Computed values

Within DFT-PBEsol, alpha-Zr2N2S is found to have a lowest optical phonon frequency at Γ (imaginary shown as negative) of 161.6 cm-1, a direction-averaged CLTE at 300 K of 6.792 ×10⁻⁶ K⁻¹, a linear thermal expansivity normal to the c-axis at 300 K of 5.486 ×10⁻⁶ K⁻¹, a linear thermal expansion coefficient parallel to the c axis at 300 K of 9.405 ×10⁻⁶ K⁻¹, a mean Gruneisen parameter ⟨γ⟩ (300 K) of 1.517 and a constant-pressure heat capacity at 300 K of 98.35 J/(mol K).

hexagonal close-packed rhodium metal (Rh) was studied in PET-OMAD-S (machine-learned potential), where its lowest optical phonon frequency at Γ (imaginary shown as negative) equals 158.4 cm-1, its direction-averaged CLTE at 300 K equals 8.613 ×10⁻⁶ K⁻¹, its linear thermal expansivity normal to the c-axis at 300 K equals 4.133 ×10⁻⁶ K⁻¹, its linear thermal expansion coefficient parallel to the c axis at 300 K equals 17.57 ×10⁻⁶ K⁻¹, its mean Gruneisen parameter ⟨γ⟩ (300 K) equals 2.680 and its constant-pressure heat capacity at 300 K equals 23.97 J/(mol K). Experiment gives Rh (Fm-3m) a linear thermal expansion coefficient of 8.3 10⁻⁶/K (mean coefficient) and a Grüneisen parameter of 2.2 (from cV/beta extrapolated to 0 K). Experiment gives Rh (fcc, Fm-3m) a linear thermal expansion coefficient of 8.3 10⁻⁶/K (293 to 373 K) and a heat capacity of 25.4 J/(mol K) (273 K).

Ba2BiI [R-3m, No. 166] was studied in PET-OMAD-S (machine-learned potential), where its lowest optical phonon frequency at Γ (imaginary shown as negative) equals 50.71 cm-1, its direction-averaged CLTE at 300 K equals 27.70 ×10⁻⁶ K⁻¹, its mean Gruneisen parameter ⟨γ⟩ (300 K) equals 1.695, its constant-pressure heat capacity at 300 K equals 103.08 J/(mol K) and its entropy (298.15 K) equals 224.28 J/(mol K).

InGaAl2P4 [P-4m2, No. 115] was studied in DFT-PBEsol, where its lowest optical phonon frequency at Γ (imaginary shown as negative) equals 68.16 cm-1, its direction-averaged CLTE at 300 K equals 3.795 ×10⁻⁶ K⁻¹, its mean Gruneisen parameter ⟨γ⟩ (300 K) equals 0.556, its constant-pressure heat capacity at 300 K equals 172.00 J/(mol K) and its entropy (298.15 K) equals 202.32 J/(mol K).

Within PET-OMAD-S (machine-learned potential), Cu2CdSiS4 [I-42m, No. 121] is found to have a lowest optical phonon frequency at Γ (imaginary shown as negative) of 61.02 cm-1, a direction-averaged CLTE at 300 K of 6.405 ×10⁻⁶ K⁻¹, a mean Gruneisen parameter ⟨γ⟩ (300 K) of 0.799, a constant-pressure heat capacity at 300 K of 177.36 J/(mol K) and an entropy (298.15 K) of 241.20 J/(mol K).

Within PET-OMAD-S (machine-learned potential), CaMgGe [Pnma] is found to have a lowest optical phonon frequency at Γ (imaginary shown as negative) of 91.02 cm-1, a direction-averaged CLTE at 300 K of 17.97 ×10⁻⁶ K⁻¹, a mean Gruneisen parameter ⟨γ⟩ (300 K) of 1.467, a constant-pressure heat capacity at 300 K of 72.18 J/(mol K) and an entropy (298.15 K) of 97.47 J/(mol K).

Sc5GaN6 [P2/m] was studied in DFT-PBEsol, where its lowest optical phonon frequency at Γ (imaginary shown as negative) equals 98.72 cm-1, its direction-averaged CLTE at 300 K equals 9.087 ×10⁻⁶ K⁻¹, its mean Gruneisen parameter ⟨γ⟩ (300 K) equals 1.985, its constant-pressure heat capacity at 300 K equals 233.6 J/(mol K) and its entropy (298.15 K) equals 201.8 J/(mol K).

Within PET-OMAD-S (machine-learned potential), Al3PAsSb [P3m1, No. 156] is found to have a lowest optical phonon frequency at Γ (imaginary shown as negative) of 51.45 cm-1, a direction-averaged CLTE at 300 K of 4.034 ×10⁻⁶ K⁻¹, a linear thermal expansivity normal to the c-axis at 300 K of 7.195 ×10⁻⁶ K⁻¹, a linear thermal expansion coefficient parallel to the c axis at 300 K of -2.288 ×10⁻⁶ K⁻¹, a mean Gruneisen parameter ⟨γ⟩ (300 K) of 0.509 and a constant-pressure heat capacity at 300 K of 132.30 J/(mol K).

Within PET-OMAD-S (machine-learned potential), AuAsO4 [C2/c] (remark: doubtful: it relaxed to a cell whose proportions differ from the given one's by over 8%) is found to have a lowest optical phonon frequency at Γ (imaginary shown as negative) of 77.42 cm-1, a direction-averaged CLTE at 300 K of 0.453 ×10⁻⁶ K⁻¹, a mean Gruneisen parameter ⟨γ⟩ (300 K) of 0.014, a constant-pressure heat capacity at 300 K of 109.80 J/(mol K) and an entropy (298.15 K) of 129.42 J/(mol K).

Within DFT-r2SCAN, Ca2MgBiAs [Cmc21] is found to have a lowest optical phonon frequency at Γ (imaginary shown as negative) of 53.92 cm-1, a direction-averaged CLTE at 300 K of 16.51 ×10⁻⁶ K⁻¹, a mean Gruneisen parameter ⟨γ⟩ (300 K) of 1.417, a constant-pressure heat capacity at 300 K of 121.05 J/(mol K) and an entropy (298.15 K) of 186.35 J/(mol K).

Within PET-OMAD-S (machine-learned potential), OsSbS [P21/c] is found to have a lowest optical phonon frequency at Γ (imaginary shown as negative) of 101.3 cm-1, a direction-averaged CLTE at 300 K of 5.640 ×10⁻⁶ K⁻¹, a mean Gruneisen parameter ⟨γ⟩ (300 K) of 1.251, a constant-pressure heat capacity at 300 K of 67.62 J/(mol K) and an entropy (298.15 K) of 81.75 J/(mol K).

titanium orthosilicate (TiSiO4) [P2/c, No. 13] was studied in DFT-PBEsol, where its lowest optical phonon frequency at Γ (imaginary shown as negative) equals 183.1 cm-1, its ε_∞ (isotropic average) equals 5.794, its direction-averaged CLTE at 300 K equals 5.019 ×10⁻⁶ K⁻¹, its mean Gruneisen parameter ⟨γ⟩ (300 K) equals 1.274, its constant-pressure heat capacity at 300 K equals 100.02 J/(mol K) and its entropy (298.15 K) equals 72.00 J/(mol K).

Within PET-OMAD-S (machine-learned potential), LaNiSb [F-43m, No. 216] is found to have a lowest optical phonon frequency at Γ (imaginary shown as negative) of 117.3 cm-1, a direction-averaged CLTE at 300 K of 14.05 ×10⁻⁶ K⁻¹, a mean Gruneisen parameter ⟨γ⟩ (300 K) of 1.996, a constant-pressure heat capacity at 300 K of 74.73 J/(mol K) and an entropy (298.15 K) of 125.70 J/(mol K).

Within DFT-PBEsol, α-cadmium sulphate (CdSO4) is found to have a lowest optical phonon frequency at Γ (imaginary shown as negative) of 61.81 cm-1, a direction-averaged CLTE at 300 K of 9.009 ×10⁻⁶ K⁻¹, a mean Gruneisen parameter ⟨γ⟩ (300 K) of 0.643, a constant-pressure heat capacity at 300 K of 102.30 J/(mol K) and an entropy (298.15 K) of 127.02 J/(mol K). In experiments on it, the heat capacity is 99.6 J/(mol K) (orthorhombic) and the standard entropy is 123 J/(mol K) (orthorhombic, 298 K).

lanthanum orthoantimonate (LaSbO4) [I41/a, No. 88] was studied in DFT-r2SCAN, where its lowest optical phonon frequency at Γ (imaginary shown as negative) equals 82.31 cm-1, its direction-averaged CLTE at 300 K equals 4.081 ×10⁻⁶ K⁻¹, its mean Gruneisen parameter ⟨γ⟩ (300 K) equals 0.654, its constant-pressure heat capacity at 300 K equals 117.30 J/(mol K) and its entropy (298.15 K) equals 133.62 J/(mol K).

Within DFT-r2SCAN, nickel diarsenide (NiAs2) [C2/c, No. 15] is found to have a lowest optical phonon frequency at Γ (imaginary shown as negative) of 89.39 cm-1, a direction-averaged CLTE at 300 K of 3.762 ×10⁻⁶ K⁻¹, a mean Gruneisen parameter ⟨γ⟩ (300 K) of 0.362, a constant-pressure heat capacity at 300 K of 68.88 J/(mol K) and an entropy (298.15 K) of 90.57 J/(mol K).

InNiSb [F-43m, No. 216] was studied in PET-OMAD-S (machine-learned potential), where its lowest optical phonon frequency at Γ (imaginary shown as negative) equals 137.7 cm-1, its direction-averaged CLTE at 300 K equals 15.10 ×10⁻⁶ K⁻¹, its mean Gruneisen parameter ⟨γ⟩ (300 K) equals 2.007, its constant-pressure heat capacity at 300 K equals 74.34 J/(mol K) and its entropy (298.15 K) equals 118.35 J/(mol K).

Al3AsSb2 [P3m1, No. 156] was studied in PET-OMAD-S (machine-learned potential), where its lowest optical phonon frequency at Γ (imaginary shown as negative) equals 45.12 cm-1, its direction-averaged CLTE at 300 K equals 2.549 ×10⁻⁶ K⁻¹, its linear thermal expansivity normal to the c-axis at 300 K equals 2.936 ×10⁻⁶ K⁻¹, its linear thermal expansion coefficient parallel to the c axis at 300 K equals 1.776 ×10⁻⁶ K⁻¹, its mean Gruneisen parameter ⟨γ⟩ (300 K) equals 0.299 and its constant-pressure heat capacity at 300 K equals 135.78 J/(mol K).

Within DFT-r2SCAN, MgMoCu2 [P4/mmm, No. 123] is found to have a lowest optical phonon frequency at Γ (imaginary shown as negative) of 143.6 cm-1, a direction-averaged CLTE at 300 K of 16.20 ×10⁻⁶ K⁻¹, a mean Gruneisen parameter ⟨γ⟩ (300 K) of 2.292, a constant-pressure heat capacity at 300 K of 97.24 J/(mol K) and an entropy (298.15 K) of 129.00 J/(mol K).

titanium monoselenide (TiSe) [P-6m2, No. 187] was studied in DFT-PBEsol, where its lowest optical phonon frequency at Γ (imaginary shown as negative) equals 272.4 cm-1, its direction-averaged CLTE at 300 K equals 9.250 ×10⁻⁶ K⁻¹, its linear thermal expansivity normal to the c-axis at 300 K equals 9.673 ×10⁻⁶ K⁻¹, its linear thermal expansion coefficient parallel to the c axis at 300 K equals 8.406 ×10⁻⁶ K⁻¹, its mean Gruneisen parameter ⟨γ⟩ (300 K) equals 1.537 and its constant-pressure heat capacity at 300 K equals 46.16 J/(mol K).

TiAuIn [F-43m, No. 216] was studied in DFT-PBEsol, where its lowest optical phonon frequency at Γ (imaginary shown as negative) equals 168.0 cm-1, its direction-averaged CLTE at 300 K equals 8.982 ×10⁻⁶ K⁻¹, its mean Gruneisen parameter ⟨γ⟩ (300 K) equals 1.662, its constant-pressure heat capacity at 300 K equals 72.09 J/(mol K) and its entropy (298.15 K) equals 107.37 J/(mol K).

GeSn3O8 [C2/m, No. 12] was studied in PET-OMAD-S (machine-learned potential), where its lowest optical phonon frequency at Γ (imaginary shown as negative) equals 121.1 cm-1, its direction-averaged CLTE at 300 K equals 4.803 ×10⁻⁶ K⁻¹, its mean Gruneisen parameter ⟨γ⟩ (300 K) equals 1.003, its constant-pressure heat capacity at 300 K equals 223.7 J/(mol K) and its entropy (298.15 K) equals 208.6 J/(mol K).

CaRuO3 [Cmcm] was studied in DFT-PBEsol, where its lowest optical phonon frequency at Γ (imaginary shown as negative) equals 90.69 cm-1, its direction-averaged CLTE at 300 K equals 8.732 ×10⁻⁶ K⁻¹, its mean Gruneisen parameter ⟨γ⟩ (300 K) equals 1.492, its constant-pressure heat capacity at 300 K equals 102.15 J/(mol K) and its entropy (298.15 K) equals 96.00 J/(mol K).

MgAs2 [I4122, No. 98] was studied in PET-OMAD-S (machine-learned potential), where its lowest optical phonon frequency at Γ (imaginary shown as negative) equals 60.27 cm-1, its direction-averaged CLTE at 300 K equals 11.66 ×10⁻⁶ K⁻¹, its mean Gruneisen parameter ⟨γ⟩ (300 K) equals 0.794, its constant-pressure heat capacity at 300 K equals 70.53 J/(mol K) and its entropy (298.15 K) equals 105.39 J/(mol K).